First-principles data

Formula & Symmetry & Case & Theory & Remark & Result \\
\hline
orthorhombic W$_{2}$C(010)/tetragonal Mn$_{3}$Ga(112) interface & - & - & r2SCAN+rVV10 & - & interfacial work of separation 4.24 J/m2; shortest nearest-neighbour distance across the interface 2.13 Å; work function of W$_{2}$C minus that of Mn$_{3}$Ga -0.16 eV \\
ordered Mg$_{0.4}$Zn$_{0.6}$S$_{0.8}$Se$_{0.2}$ & I$\bar{4}$m2 & (100) face, 7.8 Å film & PBEsol+D3(BJ) & - & VBM depth below vacuum 5.90 eV \\
CeNiV$_{2}$O$_{8}$ & P$\bar{3}$m1 & - & r2SCAN+U & - & opposite-spin valence band edge below the VBM 0.39 eV; conduction band edge splitting ΔE$_{c}$ between spin channels 0.01 eV \\
Pt$_{2}$GeO$_{6}$ & C2/m & - & r2SCAN+rVV10 & - & energy above the hull (EAH) 107 meV/atom; cohesive energy E$_{c}$ 4.69 eV atom⁻¹; D$_{calc}$ 9.02 g/cm3; ΔH$_{f}$ (incl. SOC) -0.992 eV atom⁻¹ \\
Ga$_{0.06}$Ge$_{0.37}$Te$_{0.57}$ glass & - & - & r2SCAN+rVV10 & a learned potential made the glass; its conductivities tend to be high & 300 K min. thermal conductivity (Cahill-Pohl) 0.29 W/m-K; high-T Cahill-Watson-Pohl minimum thermal conductivity 0.29 W/m-K; longitudinal sound velocity v$_{l}$ 2.50 km s⁻¹; transverse speed of sound 1.37 km s⁻¹ \\
cubic Al(100)/tetragonal CaGeN$_{2}$(001) interface & - & - & r2SCAN+rVV10 & - & shortest nearest-neighbour distance across the interface 1.91 Å; interfacial dipole energy 1.16 eV \\
Ti$_{0.6}$Al$_{0.4}$O$_{1.8}$ glass & - & - & r2SCAN+rVV10 & a learned potential made the glass & material density 3.63 g/cm3 \\
K$_{3}$Y$_{2}$PuSe$_{6}$ & C2/m & - & r2SCAN+rVV10 & - & Se 4p orbital occupancy per atom 4.8; occupied Se 4p band centre relative to the VBM -2.37 eV \\
AgAsO$_{2}$ & P2$_{1}$ & - & r²SCAN & - & D$_{calc}$ 6.03 g/cm3; energy above the lowest-energy combination of other phases 71 meV/atom; cohesive energy E$_{c}$ 3.72 eV atom⁻¹ \\
AgCuCdSiSe$_{4}$ & I$\bar{4}$ & - & HSE06 + spin-orbit coupling & - & Seebeck coefficient α at 900 K without doping -529 μV K⁻¹ \\
Ce$_{2}$MgCu$_{2}$ & P4/mbm & - & r²SCAN & - & closest Cu–Cu contact distance 2.66 Å; nearest-neighbour bond length d(Ce–Cu) 2.99 Å; nearest-neighbour bond length d(Mg–Cu) 3.15 Å \\
AgCuAl$_{6}$ & P4/mmm & - & PET-MAD-S 1.6 (machine-learned potential) & - & E$_{f}$ -0.02 eV atom⁻¹ \\
Hf2SiN & P63/mmc & - & MS2 & - & volume per atom 14.5 Å^3/atom \\
K$_{2}$MnO$_{4}$ & Pnma & - & r2SCAN+U & the magnetic order is undecided & highest magnetic moment on any atom 0.81 Bohr magnetons; magnetisation μ$_{0M}$ 0.10 T; energy of the lowest non-ferromagnetic order relative to the ferromagnetic state 0.0 meV per magnetic atom \\
Zr$_{3}$Ir$_{2}$PdZn$_{3}$ & P$\bar{6}$2m & 193Ir Mössbauer spectroscopy & r²SCAN & - & iridium isomer shift referenced to metallic iridium 1.96 mm/s \\
ScSbO4 & I41md & - & r2SCAN shifted to the HSE06 gap & - & real part of the refractive index at 589 nm with the electric field perpendicular to c 1.99; real part of the refractive index for E ∥ c at 589 nm 2.08 \\
Cs2Ba2(CO3)3 & I213 & - & r²SCAN & - & F$_{vib}$ including zero-point energy at 50 K 85 meV/atom; F$_{vib}$ including zero-point energy at 100 K 81 meV/atom; F$_{vib}$ including zero-point energy at 200 K 65 meV/atom; F$_{vib}$ including zero-point energy at 298 K 40 meV/atom; F$_{vib}$ including zero-point energy at 600 K -66 meV/atom; F$_{vib}$ including zero-point energy at 1000 K -259 meV/atom \\
Ni$_{2}$Pd$_{13}$ & P$\bar{1}$ & - & r²SCAN & - & highest magnetic moment on any atom 1.26 Bohr magnetons; magnetisation μ$_{0M}$ 0.36 T; magnitude of the spin polarisation of the Fermi-level density of states 72 %; energy of the lowest non-ferromagnetic order relative to the ferromagnetic state 68 meV per magnetic atom \\
cubic Ge(111)/tetragonal ZrO$_{2}$(100) interface, coincidence cell 2 & - & - & r2SCAN+rVV10 & - & interfacial work of separation 1.09 J/m2; shortest nearest-neighbour distance across the interface 1.81 Å; interfacial dipole energy 1.60 eV \\
Mg3Ag3Sn & P63/m & 119Sn Mössbauer spectrum & r²SCAN & - & Sn isomer shift relative to CaSnO$_{3}$ or SnO$_{2}$ 2.11 mm/s; quadrupolar splitting for Sn 0.57 mm/s; electric field gradient V$_{zz}$ at Sn -6.90 ×10²¹ V/m²; Sn quadrupolar asymmetry parameter η$_{Q}$ 0.00 \\
TiV$_{2}$N & P4/nmm & zirconium dopant on a titanium site ($\mathrm{Zr_{Ti}}$), 1 in 8 & GGA-PBEsol & - & DOS within ~0.4 eV of E$_{F}$ 0.799 states/eV per atom \\
rhombohedral BaTiO$_{3}$(11$\bar{2}$0) covered by orthorhombic Ru$_{2}$Si(100) & - & - & r2SCAN+rVV10 with HSE06 band edges & this method failed a lab check: a barrier's change between two metals on one substrate & n-type barrier height 0.30 eV; p-type barrier height 3.37 eV \\
HfZrMnRu & P4mm & - & r²SCAN & - & worst-axis resistivity scaling figure of merit ρ$_{0}$ × λ 12.4 ×10⁻¹⁶ Ω m²; current spin polarization 14 % \\
cubic YNi$_{2}$(100)/cubic MgAu(100) interface & - & - & r2SCAN+rVV10 & - & interfacial work of separation 3.02 J/m2; shortest nearest-neighbour distance across the interface 2.57 Å; work function of YNi$_{2}$ minus that of MgAu -1.98 eV \\